| compound | symmetry | case | method | remark | result |
|---|---|---|---|---|---|
| Sr4HfO6 | R-3c | interstitial carbon (C_i) | r²SCAN, against HSE06's band edges | - | donor energy level below the bottom of the conduction band 2.34 eV; acceptor energy level EA measured from the top of the valence band 3.79 eV; ionisation energy of the defect's deepest level with respect to the closer band edge 2.34 eV |
| SrSc2O4 (strontium scandate) | C2/c | - | r²SCAN shifted to the HSE06 gap | - | refractive index nb at 589 nm 1.95; refractive index n for 589 nm light polarised at 31° to the c axis 1.96; refractive index at 589 nm in a direction 31° from the a axis 1.97 |
| TiBe12 (titanium beryllide) | I4/mmm | - | r²SCAN | - | N(EF) 0.22 per eV per atom |
| Sc5NbCo6 | Immm | - | r²SCAN | - | occupation n_3d per Sc atom 2.0; occupied Sc 3d band center relative to the Fermi level -1.84 eV; occupation n_4d per Nb atom 4.4; occupied Nb 4d band center relative to the Fermi level -2.54 eV; occupation n_3d per Co atom 7.9; occupied Co 3d band center relative to the Fermi level -1.88 eV |
| C26H36MnN2O14 | P-1 | - | r²SCAN+rVV10 | - | magnitude of the Mn quadrupole coupling constant 22.9 MHz; maximum manganese nuclear quadrupole resonance (NQR) frequency 6.32 MHz |
| SrGeSeO6 | P312 | - | r²SCAN | - | bulk modulus B 121 GPa |
| MgAl2Si4C6 | P-3m1 | carriers: holes | a model fitted to full electron-phonon transport (PBEsol, on bands fitted to HSE06's) | - | optimal orientation-averaged p-type S²σ from a model fitted to full e-ph matrix elements 9.6 μW/(cm K²) |
| Ti3O | R-3c | - | HSE | without LO-TO splitting | top zone-centre optical mode 544 cm^-1 |
| Sc3CuAu2Zn3 | P-62m | - | r²SCAN | - | Fermi-level DOS projected onto Sc 3d orbitals (per eV per Sc atom) 0.98; Fermi-level DOS projected onto Cu 3d orbitals (per eV per Cu atom) 0.077; Fermi-level DOS projected onto Au 5d orbitals (per eV per Au atom) 0.060; Fermi-level DOS projected onto Zn 3d orbitals (per eV per Zn atom) 0.008 |
| Y3GaSi3 | Imm2 | - | r²SCAN | - | average Bader volume of Y 16.7 Å^3; average Bader volume of Ga 21.1 Å^3; average Bader volume of Si 25.2 Å^3 |
| pyrochlore Lu2Ge2O7 | Fd-3m | Al substituting for Ge, 1 in 8 | r²SCAN+D3(BJ)-ATM+SOC | - | substitutional energy -1.45 eV |
| TaMo2Si6 | C222 | - | GGA-PBEsol | - | ρ(300 K) 44.3 uOhm cm |
| α-alumina | R-3c | interstitial hydrogen (H_i) | HSE | - | (1+/1-) CTL above the VBM 5.50 eV; (1+/1-) CTL below the CBM 2.60 eV |
| Li6AsS5At | P1 | - | HSE | - | calculated energy gap 2.28 eV |
| NaCl-type ytterbium monosulfide | - | - | LAK | - | elastic constant C33 169 GPa; elastic constant C44 41.8 GPa; elastic constant C66 41.8 GPa |
| CrFeIr2 | P4/mmm | - | r²SCAN | - | average interband dielectric loss factor ε″ over the 800–2500 nm band 44 |
| BaIr2Ga2 | I4/mmm | - | r²SCAN | - | occupation n_4p per Ga atom 2.3; occupied Ga 4p band center relative to the Fermi level -3.02 eV |
| SrLa2MgN | P4/mmm | - | r²SCAN+rVV10 | - | mean atomic volume 28.4 Å^3/atom |
| FeAu5 | C2/m | - | r²SCAN | - | magnitude of the Fe spin magnetic moment with spin-orbit coupling 3.35 Bohr magnetons |
| Ta4GaGe | P4/mcc | - | r²SCAN | - | mean atomic volume 16.7 Å^3/atom |
| Cd3In2GaP3Se3 | Cm | external pressure of 1 GPa | MACE-MPA-0+D3(BJ) (machine-learned potential) | - | lowest zone-centre optic mode frequency (negative when imaginary) 41.53 cm^-1 |
| MgFeGe2 | Cmcm | - | r²SCAN | - | Fermi-level DOS projected onto Fe 3d orbitals (per eV per Fe atom) 0.53; Fermi-level DOS projected onto Ge 4s orbitals (per eV per Ge atom) 0.018; Fermi-level DOS projected onto Ge 4p orbitals (per eV per Ge atom) 0.26 |
| Ba2MgPd | R3m | - | r²SCAN+rVV10 | - | bulk modulus B 16 GPa |
| pyrochlore-type scandium disilicate | - | conduction-band electrons | r²SCAN with spin–orbit coupling | - | Seebeck coefficient at 600 K and a carrier concentration of 1e+18 cm⁻³ -890 μV K⁻¹; Seebeck coefficient at 600 K and a carrier concentration of 1e+19 cm⁻³ -692 μV K⁻¹; Seebeck coefficient at 600 K and a carrier concentration of 1e+20 cm⁻³ -493 μV K⁻¹; Seebeck coefficient at 600 K and a carrier concentration of 1e+21 cm⁻³ -296 μV K⁻¹ |